Calculated properties

Task: estimate the optB86b-vdW result for bromine chloride (space group Cmcm, no. 63).
Answer: volume of the unit cell (Z = 4) 227.0 Å³

Task: estimate the r²SCAN result for KCu3S2 (space group C2/m, no. 12).
Answer: volume of the unit cell (Z = 4) 426.2 Å³

Q: What does RPBE+D3 give for zinc tin nitride (space group P-6m2, no. 187)?
A: The volume of the unit cell (4 atoms) is 60.24 Å³.

Q: What does PET-OMat-S (machine-learned potential) give for PbHfS3 (space group Pnma, no. 62)?
A: The volume of the unit cell (Z = 4) is 466.9 Å³.

Task: estimate the GGA-PBEsol result for arsenopyrite-type RuSbS.
Answer: volume of the unit cell (Z = 4) 216.6 Å³

Q: What does r2SCAN+rVV10 give for copper(II) hexafluorotitanate (space group P-1, no. 2)?
A: The volume of the unit cell (Z = 1) is 95.92 Å³.

Q: What does PET-OMat-S (machine-learned potential) give for CoPtNi6 (space group P4/mmm, no. 123)?
A: The volume of the unit cell (Z = 1) is 91.71 Å³.

Q: What does GGA-PBE give for TaNiGa (space group F-43m)?
A: The volume of the unit cell is 190.0 Å³ and the number of atoms in the cell is 12.

Task: estimate the r2SCAN+U result for LiLa2FeO6 (space group I-42m, no. 121).
Answer: volume of the unit cell (Z = 2) 288.2 Å³

Task: estimate the r2SCAN+rVV10 result for HgAg3 (space group Pm-3m).
Answer: volume of the unit cell (Z = 1) 72.21 Å³

Q: What does optB86b-vdW give for Nb3Au (space group Pm-3n)?
A: The volume of the unit cell (Z = 2) is 141.0 Å³.

Task: estimate the AM05 result for L12 Ni3Mn.
Answer: volume of the unit cell 42.87 Å³, number of formula units Z 1 and volume per atom 10.72 Å³

Task: estimate the r²SCAN result for Lu4S3O4 (space group Amm2, no. 38).
Answer: volume of the unit cell (22 atoms) 349.5 Å³

Task: estimate the HISS result for W2RuAl (space group Cmmm, no. 65).
Answer: volume of the unit cell (8 atoms) 117.6 Å³

Q: What does r²SCAN give for Li2Sr2MgTl5 (space group P4/mbm, no. 127)?
A: The volume of the unit cell (20 atoms) is 521.0 Å³ and the volume per atom is 26.05 Å³.

Task: estimate the PET-OMat-S (machine-learned potential) result for corundum V2O3 (space group R-3c) (remark: doubtful: it relaxed to a cell whose proportions differ from the given one's by over 8%).
Answer: volume of the unit cell (hexagonal axes, Z = 6) 321.7 Å³

Q: What does r²SCAN give for Sr4TiN4 (space group P-1, no. 2)?
A: The volume of the unit cell (18 atoms) is 330.7 Å³.

Task: estimate the r²SCAN result for Ga5RuO4 (space group C2/m, no. 12).
Answer: volume of the unit cell 1939 Å³ and number of formula units Z 16

Q: What does DFT-LDA give for MnPtSe2 (space group P-3m1, no. 164)?
A: The volume of the unit cell (4 atoms) is 67.47 Å³ and the volume per atom is 16.87 Å³.

Task: estimate the PET-MAD-S 1.6 (machine-learned potential) result for LaPtInGa2 (space group P4/nmm).
Answer: volume of the unit cell 215.2 Å³ and number of formula units Z 2

Q: What does GGA-PBEsol give for Cs2LiBiBr6 (space group Fm-3m, no. 225)?
A: The volume of the unit cell (Z = 4) is 1355 Å³.

Task: estimate the DFT-LDA result for Pd2CuIn (space group P4/mmm, no. 123).
Answer: volume of the unit cell (Z = 1) 57.92 Å³

Task: estimate the LAK result for cubic titanium dihydride.
Answer: volume of the unit cell 87.82 Å³ and number of formula units Z 4

Q: What does r²SCAN give for Hf3Zr3Si3P2Se (space group Cmcm, no. 63)?
A: The volume of the unit cell is 870.7 Å³ and the number of atoms in the cell is 48.